According to DFT-LDA, NbRuSi in P4/nmm has a unit-cell volume of 88.49 Å³, a number of formula units Z of 2 and a volume per atom of 14.75 Å³.

According to PBE+D3, CsCl-type LuPd in Pm-3m has a unit-cell volume (Z = 1) of 39.30 Å³.

According to DFT (PBEsol), Al1 Pt1 in R-3m has a unit-cell volume (hexagonal axes) of 88.07 Å³ and a number of atoms in the cell of 6.

At the r2SCAN meta-GGA level, La4 N1 O3 in Cmmm shows a unit-cell volume of 278.6 Å³ and a number of atoms in the cell of 16.

According to r2SCAN meta-GGA, Ba2 Ca3 O5 in R-3m has a unit-cell volume (hexagonal axes) of 496.2 Å³ and a number of formula units Z of 3.

According to MACE-MPA-0 (machine-learned potential), Ag3 Co3 Cu1 Rh1 in P-4m2 has a unit-cell volume of 113.3 Å³ and a number of formula units Z of 1.

According to LAK, BaMgZnP2 in P3m1 has a unit-cell volume (5 atoms) of 120.8 Å³ and a volume per atom of 24.16 Å³.

According to DFT (PBE), Br6 Cs2 Sn1 in Fm-3m has a unit-cell volume (Z = 4) of 1424 Å³.

According to r2SCAN meta-GGA, Ga3S4 in Fd-3m has a unit-cell volume of 1069 Å³ and a number of formula units Z of 8.

At the DFT-LDA level, Cu1 Sn4 in P4/nbm shows a unit-cell volume (10 atoms) of 228.1 Å³.

According to SevenNet-0 (machine-learned potential), cubic CsTlCl3 in Fm-3m has a unit-cell volume (40 atoms) of 1448 Å³.

According to PET-OMat-S (machine-learned potential), Ta2CrCo in P4/mmm has a unit-cell volume of 58.18 Å³ and a number of atoms in the cell of 4.